Calculated properties

vdW-DF2 run on BeSnPBi (No. 9) finished: volume of the unit cell (Z = 4) = 434.9 Å³
DFT (LDA) run on AlCu (P-6m2) finished: volume of the unit cell = 25.56 Å³, number of atoms in the cell = 2, volume per atom = 12.78 Å³
r²SCAN+rVV10 run on B-V2O5 (No. 15) finished: unit cell volume = 281.7 Å³, number of atoms in the cell = 28
DFT-HSE06 run on Cd2SnSe3S (P1) finished: unit cell volume (7 atoms) = 199.6 Å³
DFT-r2SCAN run on Sr4Ca3Sn3N2 (No. 65) finished: cell volume V (24 atoms) = 645.4 Å³
DFT (LDA) run on ScZrTi2P2 (I4mm) finished: volume of the conventional unit cell = 187.2 Å³, number of atoms in the cell = 12, volume per atom = 15.60 Å³
DFT-PBEsol run on Ba2AlBiO6 (No. 225) finished: unit cell volume = 532.9 Å³, number of formula units Z = 4
r²SCAN+rVV10 run on seligmannite PbCuAsS3 finished: unit cell volume (24 atoms) = 540.0 Å³, volume per atom = 22.50 Å³
DFT-HSE06 run on EuAgBi (No. 186) finished: volume of the conventional unit cell = 173.4 Å³, number of formula units Z = 2
DFT-r2SCAN run on Ag3PS4 (No. 31) finished: unit cell volume (16 atoms) = 343.5 Å³
DFT-r2SCAN run on Ta3Ag (No. 123) finished: cell volume V = 71.53 Å³, number of formula units Z = 1, volume per atom = 17.88 Å³
DFT-r2SCAN run on AcP3O9 (C2221) finished: unit cell volume = 772.2 Å³, number of atoms in the cell = 52
DFT-r2SCAN run on Zr2OsIrSb2 (No. 115) finished: unit cell volume = 127.4 Å³, number of formula units Z = 1
DFT (LDA) run on cubic ScN finished: volume of the conventional unit cell (Z = 4) = 86.84 Å³, volume per atom = 10.86 Å³
DFT-r2SCAN run on Sc7InN8 (No. 65) finished: unit cell volume (32 atoms) = 369.1 Å³
DFT-r2SCAN run on Ti3Mo3Si2 (R32) finished: unit cell volume (hexagonal axes) = 356.2 Å³, number of atoms in the cell = 24
PET-OMat-S (machine-learned potential) run on ScGa2PO7 (No. 8) finished: unit cell volume = 268.2 Å³, number of atoms in the cell = 22, volume per atom = 12.19 Å³
SevenNet-l3i5 (machine-learned potential) run on Fe2AlB2 MAB phase finished: cell volume = 92.45 Å³, number of formula units Z = 2
DFT-PBE run on layered LiRhO2 finished: unit cell volume (hexagonal axes) = 117.2 Å³, number of atoms in the cell = 12, volume per atom = 9.767 Å³
MACE-MPA-0 (machine-learned potential) run on Pb4Cd2Se3STe2 (No. 8) finished: volume of the conventional unit cell = 698.3 Å³, number of formula units Z = 2, volume per atom = 29.10 Å³
PET-MAD-S 1.6 (machine-learned potential) run on BaSn3Te4 (No. 65) finished: volume of the conventional unit cell (Z = 2) = 567.9 Å³
r²SCAN+rVV10 run on K2SrPbCl6 (P21/c) finished: unit cell volume = 614.8 Å³, number of formula units Z = 2, volume per atom = 30.74 Å³
r²SCAN+SOC run on CaLaIn4 (No. 44) finished: cell volume = 334.5 Å³, number of atoms in the cell = 12
MACE-MPA-0 (machine-learned potential) run on BaPb5 (No. 191) finished: unit cell volume (6 atoms) = 203.3 Å³
DFT-r2SCAN run on La2In2Ga (C2/m) finished: unit cell volume (Z = 4) = 584.6 Å³
PET-OMAD-S (machine-learned potential) run on In2PAs (No. 156) finished: unit cell volume = 107.2 Å³, number of atoms in the cell = 4
r²SCAN+rVV10 run on Zr3In (No. 123) finished: unit cell volume (Z = 1) = 91.00 Å³, volume per atom = 22.75 Å³
r²SCAN+U run on CoF2 (No. 122) finished: unit cell volume = 269.9 Å³, number of atoms in the cell = 12
r²SCAN+rVV10 run on RaCm2Si2S8 (No. 9) finished: cell volume V = 1273 Å³, number of atoms in the cell = 52, volume per atom = 24.49 Å³
r²SCAN+D3(BJ) run on NbGeAs (No. 129) finished: unit cell volume = 100.4 Å³, number of formula units Z = 2
rMS-RPBEl run on TaW2 (No. 227) finished: cell volume V (24 atoms) = 412.1 Å³
DFT-r2SCAN run on Ga4AlN2As3 (Cm) finished: conventional cell volume (20 atoms) = 358.8 Å³, volume per atom = 17.94 Å³